Compound & System & Functional & Remark & Result \\
\hline
amorphous Sc2O3 & C on O's site, mean over sites & hybrid DFT (HSE06) & this method missed its lab check; a learned potential made the glass & vertical level above valence band (charge -1 to 0) 1.71 eV; vertical level below conduction band (charge -1 to 0) 3.77 eV; vertical level above valence band (charge -1 to -2) 4.34 eV; vertical level below conduction band (charge -1 to -2) 1.14 eV; vertical level above valence band (charge -2 to -1) 2.31 eV; vertical level below conduction band (charge -2 to -1) 3.17 eV \\
glassy Si40N40O20 & Ge substituting for Si, site-to-site average & hybrid DFT (HSE06) & this method missed its lab check in oxides; a learned potential made the glass; only 1 of 6 sites gave a value & vertical level above valence band (charge 0 to -1) 5.14 eV; vertical level below conduction band (charge 0 to -1) -0.52 eV \\